{"formula": "TcO3Cl", "sg": "P21/c", "xc": "r²SCAN+rVV10 shifted to the HSE06 gap", "absorption threshold for vertical transitions at α = 1 μm⁻¹ [eV]": 4.42, "computed excess of the optical onset over the energy gap [eV]": 0.06, "absorption threshold for vertical transitions at α = 10 μm⁻¹ [eV]": 4.49, "direct-transition absorption coefficient α(589 nm) [per μm]": 0.00, "η_max of an ideal 0.5 μm thick solar cell (direct transitions only) [%]": 0.0}
{"formula": "HfZrAu2", "sg": "P4mm", "xc": "r²SCAN", "remark": "metallic, and in good metals electrons carry most of the heat", "electronic thermal conductivity from the Wiedemann–Franz law at room temperature [W m-1 K-1]": 43, "B/G ratio": 2.26, "longitudinal sound velocity [km/s]": 4.04, "transverse sound velocity [km/s]": 2.13, "Debye-averaged speed of sound [km/s]": 2.38, "TD [K]": 263, "κ_min [W m-1 K-1]": 0.64}
{"formula": "Al5N2Sb3", "sg": "Imm2", "xc": "r²SCAN", "theoretical density [g/cc]": 4.463, "mean nearest-neighbor separation [Å]": 2.153}
{"formula": "Ni6SnTe2", "sg": "I4mm", "xc": "r²SCAN", "magnetic polarization J [T]": 0.018, "spin polarization P at the Fermi energy [%]": 12}
{"formula": "NbP (001)/Ir3Si (001)", "xc": "r²SCAN+rVV10", "d_min (film–substrate) [Å]": 2.60}
{"formula": "Mg4Hf4Cu3AgAu4", "sg": "P-43m", "xc": "optB88-vdW", "remark": "doubtful: it includes the strain energy of another functional's geometry", "enthalpy of formation [eV atom⁻¹]": -0.38}
{"formula": "CuCrTeO6", "sg": "P4_2nm", "xc": "r²SCAN+U", "electric field gradient (EFG) Vzz at copper nuclei [×10²¹ V/m²]": 4.88, "(Vxx − Vyy)/Vzz at the Cu site": 0.18, "magnitude of the Cu quadrupole coupling constant [MHz]": 26.0, "maximum copper nuclear quadrupole resonance (NQR) frequency [MHz]": 13.1, "electric field gradient (EFG) Vzz at chromium nuclei [×10²¹ V/m²]": 0.92, "(Vxx − Vyy)/Vzz at the Cr site": 0.39}
{"formula": "RbCe(CO3)2", "sg": "C2/c", "xc": "r²SCAN+U", "atomic volume [Å3/atom]": 14.8}
{"formula": "NbTe2", "sg": "P6_3/mmc", "xc": "r²SCAN+rVV10", "reflectivity for light of wavelength 450 nm [%]": 37, "reflectivity for light of wavelength 550 nm [%]": 38, "reflectivity for light of wavelength 633 nm [%]": 37, "reflectivity for light of wavelength 650 nm [%]": 37}
{"formula": "Zr2ZnGa5", "sg": "Cmmm", "xc": "r²SCAN", "lowest ω_opt(Γ) (< 0 if imaginary) [cm-1]": -40.46}
{"formula": "C3H6N10O3", "sg": "P1", "case": "at 6 GPa", "xc": "mBEEF", "remark": "doubtful", "effective mass of electrons [m₀]": 4.78}
{"formula": "Sb2Te2Se", "sg": "R3m", "case": "conduction-band electrons", "xc": "HSE06+SOC", "thermopower at 900 K for a doping level of 1e+19 cm⁻³ [μV K⁻¹]": -189, "thermopower at 900 K for a doping level of 1e+20 cm⁻³ [μV K⁻¹]": -201, "thermopower at 900 K for a doping level of 1e+21 cm⁻³ [μV K⁻¹]": -117}
{"formula": "NiCuZn", "sg": "I4mm", "xc": "r²SCAN", "Re εr at 633 nm wavelength": -7.9, "imaginary dielectric function ε2(633 nm)": 16}
{"formula": "(1 0 1) Mo2Si surface", "sg": "I4/mcm", "case": "Mo termination above Si", "xc": "r²SCAN", "isotropic part of the surface stress tensor (positive for tension) [N/m]": 2.0}
{"formula": "Fe5Ga2Si", "sg": "C2/m", "xc": "r²SCAN", "theoretical density [g/cc]": 7.51, "energy relative to the most stable decomposition products [meV per atom]": 105, "cohesive energy of the solid [eV atom⁻¹]": 4.27, "Fermi-level density of states [per eV per atom]": 0.49}
{"formula": "Bi2S3", "sg": "R-3m", "observed": "Bi2S3 (bismuthinite, Pnma): formation enthalpy = -143.1 kJ/mol", "xc": "r²SCAN+D4", "enthalpy of formation [eV atom⁻¹]": -0.42}